When rhombohedral CoAlO3 in #161 is calculated with r2SCAN+U, the cell volume V (hexagonal axes, 30 atoms) is 255.3 Å³ and the volume per atom is 8.510 Å³.
When tetragonal NaSbN2 in #122 is calculated with r2SCAN, the cell volume V is 249.8 Å³ and the number of formula units Z is 4.
We ran vdW-DF3-opt2 on Ir2Hg5 in C2/m and found that its cell volume V (Z = 2) is 313.8 Å³ and its volume per atom is 22.41 Å³.
When cubic LuNiP in #216 is calculated with r2SCAN, the cell volume V (12 atoms) is 197.5 Å³.
We ran MACE-MPA-0 (machine-learned potential) on tetragonal ordered PbS0.5Se0.5 in #123 and found that its cell volume V is 115.3 Å³ and its number of atoms in the cell is 4.
When orthorhombic BaInP in #62 is calculated with r2SCAN+rVV10, the cell volume V (12 atoms) is 359.0 Å³ and the volume per atom is 29.92 Å³.
We ran r2SCAN+rVV10 on trigonal Ba2NiZn3Si2 in #156 and found that its cell volume V is 178.6 Å³ and its number of atoms in the cell is 8.
We ran PBE on tetragonal GaSb2PAs2 in #119 and found that its cell volume V (Z = 2) is 342.0 Å³.
When monoclinic ordered Mg0.4Zn0.6Te in #5 is calculated with r2SCAN, the cell volume V is 612.0 Å³ and the number of atoms in the cell is 20.
When monoclinic FrRbO4 in #12 is calculated with r2SCAN, the cell volume V is 258.2 Å³, the number of atoms in the cell is 12 and the volume per atom is 21.51 Å³.
We ran r2SCAN+rVV10 on monoclinic GdBi11Ge12Te36 in #5 and found that its cell volume V (Z = 2) is 4094 Å³.
When 2H-SiGe is calculated with PBEsol, the cell volume V is 84.77 Å³ and the number of formula units Z is 2.
We ran MACE-MPA-0 (machine-learned potential) on rhombohedral NaNbO3 (sodium niobate) in #160 and found that its cell volume V (hexagonal axes) is 196.9 Å³, its number of atoms in the cell is 15 and its volume per atom is 13.12 Å³.
When cubic Nb15CrC16 in #229 is calculated with r2SCAN, the cell volume V is 713.6 Å³ and the number of atoms in the cell is 64.
When rhombohedral Sn2Ge3Se2Te3 in #160 is calculated with r2SCAN, the cell volume V (hexagonal axes) is 844.5 Å³, the number of formula units Z is 3 and the volume per atom is 28.15 Å³.
When trigonal Ba2SrSi6 in #164 is calculated with PBE, the cell volume V (Z = 1) is 223.0 Å³ and the volume per atom is 24.78 Å³.
When hexagonal Rb2ThF6 in #189 is calculated with LDA, the cell volume V (Z = 1) is 144.8 Å³.
We ran LDA on tetragonal BaMgSbF in #129 and found that its cell volume V is 194.8 Å³ and its number of atoms in the cell is 8.
We ran r2SCAN on monoclinic Mn2Au8Al in #12 and found that its cell volume V is 370.9 Å³, its number of formula units Z is 2 and its volume per atom is 16.86 Å³.
We ran r2SCAN on cubic SnC7 in #215 and found that its cell volume V is 64.68 Å³, its number of atoms in the cell is 8 and its volume per atom is 8.085 Å³.
We ran r2SCAN on PrZnH in P4/mmm and found that its cell volume V (3 atoms) is 50.94 Å³.
When NiGe3 in P-3m1 is calculated with r2SCAN, the cell volume V (80 atoms) is 1456 Å³.
We ran r2SCAN on trigonal SrGe2Te3 in #164 and found that its cell volume V is 182.5 Å³, its number of formula units Z is 1 and its volume per atom is 30.42 Å³.
When tetragonal ZnIn2Te4 (zinc indium telluride) in #82 is calculated with LDA, the cell volume V is 442.0 Å³ and the number of atoms in the cell is 14.